MACE-MPA-0 (machine-learned potential) gives GaTa4GeC2 (P-6m2) (remark: without LO-TO splitting) a maximum zone-center phonon frequency (no LO-TO splitting) of 561 cm^-1. PET-OMAD-S (machine-learned potential) gives WLuCa2O6 (C2/m) (lattice fixed to that of Sr2LuWO6) (remark: without LO-TO splitting) a maximum zone-center phonon frequency (no LO-TO splitting) of 704 cm^-1. r2SCAN gives Sb2(SO4)3 (R-3) (remark: without LO-TO splitting) a maximum zone-center phonon frequency (no LO-TO splitting) of 1265 cm^-1. PET-OMat-S (machine-learned potential) predicts that RhCoAgF6 (P312) (remark: without LO-TO splitting) has a maximum zone-center phonon frequency (no LO-TO splitting) of 475 cm^-1. r2SCAN predicts that BaSi2O5 (Pnma) (remark: without LO-TO splitting) has a maximum zone-center phonon frequency (no LO-TO splitting) of 1130 cm^-1. WC gives half-Heusler RuZrTe (remark: without LO-TO splitting) a maximum zone-center phonon frequency (no LO-TO splitting) of 215 cm^-1. rev-vdW-DF2 predicts that SrPbAsBr (R3m) (remark: without LO-TO splitting) has a maximum zone-center phonon frequency (no LO-TO splitting) of 168 cm^-1. r2SCAN+rVV10 gives AsS2 (P2_1) (remark: without LO-TO splitting) a maximum zone-center phonon frequency (no LO-TO splitting) of 493 cm^-1. r2SCAN gives YCsP2O7 (P2_1/c) (remark: without LO-TO splitting) a maximum zone-center phonon frequency (no LO-TO splitting) of 1213 cm^-1. PBEsol gives BiAg2NaBr3Cl3 (P1) (remark: without LO-TO splitting) a maximum zone-center phonon frequency (no LO-TO splitting) of 228 cm^-1. PBEsol gives AlAuCs2H6 (Cm) (lattice fixed to that of Cs2AuGaH6) (remark: without LO-TO splitting) a maximum zone-center phonon frequency (no LO-TO splitting) of 2029 cm^-1. MACE-MPA-0 (machine-learned potential) predicts that Cu2Co3 (R-3m) (remark: without LO-TO splitting) has a maximum zone-center phonon frequency (no LO-TO splitting) of 247 cm^-1. r2SCAN gives Zn3As2O8 (P2_1/c) (remark: without LO-TO splitting) a maximum zone-center phonon frequency (no LO-TO splitting) of 904 cm^-1. GAM predicts that LiInTe2 (P-3m1) (remark: without LO-TO splitting) has a maximum zone-center phonon frequency (no LO-TO splitting) of 206 cm^-1. r2SCAN predicts that K5H4I (Immm) (remark: without LO-TO splitting) has a maximum zone-center phonon frequency (no LO-TO splitting) of 706 cm^-1. Stillinger-Weber (force field) predicts that HgZn3S2Se2 (R3m) (remark: without LO-TO splitting) has a maximum zone-center phonon frequency (no LO-TO splitting) of 432 cm^-1. r2SCAN gives AgAu (P-6m2) (remark: without LO-TO splitting) a maximum zone-center phonon frequency (no LO-TO splitting) of 136 cm^-1. PET-MAD-S 1.6 (machine-learned potential) predicts that Ca2GeF8 (C2/m) (remark: without LO-TO splitting) has a maximum zone-center phonon frequency (no LO-TO splitting) of 681 cm^-1. PET-OMAD-S (machine-learned potential) gives LiRbTe (F-43m) (remark: without LO-TO splitting) a maximum zone-center phonon frequency (no LO-TO splitting) of 123 cm^-1. LDA gives HfTiO4 (I4_1/a) (remark: without LO-TO splitting) a maximum zone-center phonon frequency (no LO-TO splitting) of 788 cm^-1. r2SCAN predicts that Sr5Si2N6 (C2/c) (remark: without LO-TO splitting) has a maximum zone-center phonon frequency (no LO-TO splitting) of 841 cm^-1. r2SCAN gives Mn2SrH6 (P6/mmm) (remark: without LO-TO splitting) a maximum zone-center phonon frequency (no LO-TO splitting) of 1358 cm^-1. PBEsol predicts that Ag2SiS3 (Cc) (under an applied pressure of 8 GPa) (remark: without LO-TO splitting) has a maximum zone-center phonon frequency (no LO-TO splitting) of 601 cm^-1. PBEsol gives Al3PtZr3Ge2 (P-62m) (remark: without LO-TO splitting) a maximum zone-center phonon frequency (no LO-TO splitting) of 346 cm^-1.